{"compound": "SiClF3", "space_group": "Cmc21", "system": "at 3 GPa", "method": "PBEsol+D3(BJ)", "computed energy gap [eV]": 6.34}
{"compound": "HgZnSe2", "space_group": "I-42d, No. 122", "method": "HSE06", "computed energy gap [eV]": 0.94}
{"compound": "ZrZn6", "space_group": "Fm-3m", "method": "HSE06", "computed energy gap [eV]": 0.00}
{"compound": "Rb2VF5", "space_group": "P4/mmm", "method": "HSE06", "computed energy gap [eV]": 3.78}
{"compound": "Mg3FeInN4", "space_group": "P-42m, No. 111", "method": "r²SCAN", "computed energy gap [eV]": 1.16}
{"compound": "RbAuClF2", "space_group": "C2/m, No. 12", "method": "HSE06", "computed energy gap [eV]": 2.61}
{"compound": "SrWO4", "space_group": "Cmc21, No. 36", "system": "(1 1 0) facet, 11.2 Å film", "method": "HSE06", "remark": "doubtful: the cells may differ in a second way, such as a distortion that only some of them made, so their differences needn't come from the stated change", "computed energy gap [eV]": 4.68}
{"compound": "CsAu2P", "space_group": "Cmcm, No. 63", "method": "HSE06", "computed energy gap [eV]": 1.67}